WSSe [R3m], 2D form, 2 layers by PBE+D3(BJ) → cleavage energy 0.6 J/m²
tetradymite-type Bi2Se2Te, 2D form, 2 layers by PBE+D3(BJ) → cleavage energy 0.4 J/m²
CdPbTe2 [R3m], 2D form, 2 layers by r2SCAN+D3(BJ) → cleavage energy 0.3 J/m²
HfSTe [P63mc], sheet, 3 layers by PBE+D3(BJ) → cleavage energy 0.4 J/m²
InBiSe3 [C2/m], 2D form, 2 layers by DFT-LDA → cleavage energy 0.2 J/m²
Mo2S2SeTe [Cm], 2D form, 2 layers by PET-OMat-S+D3(BJ) (machine-learned potential) → cleavage energy 0.6 J/m²
Bi2SeTe2 [R3m], 2D form, 1 layer by PBE+D3(BJ) → cleavage energy 0.5 J/m²
MoSTe [R3m], 2D form, 1 layer by PBE+D3(BJ) → cleavage energy 0.7 J/m²
portlandite (CaH2O2), 2D form, 1 layer by r2SCAN+D3(BJ) → cleavage energy 0.5 J/m²
Ag2ReCl6 [R-3], 2D form, 2 layers by rev-vdW-DF2 → cleavage energy 0.3 J/m²
ZrSiTe [P4/nmm], sheet, 1 layer by r2SCAN+D3(BJ) → cleavage energy 0.5 J/m²
3R-MoSSe, 2D form, 2 layers by PET-OMAD-S+D3(BJ) (machine-learned potential) → cleavage energy 0.9 J/m²
SnGeBi4Te8 [Cm], 2D form, 2 layers by SevenNet-l3i5+D3(BJ) (machine-learned potential) → cleavage energy 0.5 J/m²
SnVSe4 [C2/m], 2D form, 2 layers by PBE+D3(BJ) → cleavage energy 0.4 J/m²
InGaSSe [R3m], sheet, 3 layers by PET-OMat-S+D3(BJ) (machine-learned potential) → cleavage energy 0.3 J/m²
NbWS4 [Cm], sheet, 3 layers by PBE+D3(BJ) → cleavage energy 0.6 J/m²
Bi3SbSeTe5 [Cm], sheet, 2 layers by PBE+D3(BJ) → cleavage energy 0.4 J/m²
MgGaAlS4 [R3m], 2D form, 1 layer by SevenNet-l3i5+D3(BJ) (machine-learned potential) → cleavage energy 0.6 J/m²
MoWSe4 [C2/m], sheet, 1 layer by MACE-MPA-0+D3(BJ) (machine-learned potential) → cleavage energy 0.5 J/m²
SnPbO2 [P4/nmm], 2D form, 3 layers by rev-vdW-DF2 → cleavage energy 0.3 J/m²
GeBiSbTe4 [R3m], 2D form, 1 layer by DFT-LDA (remark: doubtful: it includes the strain energy of another functional's geometry) → cleavage energy 0.3 J/m²
Ni2PClBr2 [Pmm2], 2D form, 2 layers by PBE+D3(BJ) (remark: doubtful) → cleavage energy 0.3 J/m²
ZrTiTe4 [P2/m], sheet, 2 layers by PBE+D3(BJ) → cleavage energy 0.6 J/m²
CdCl2 [R-3m], sheet, 3 layers by PBEsol+D3(BJ) → cleavage energy 0.3 J/m²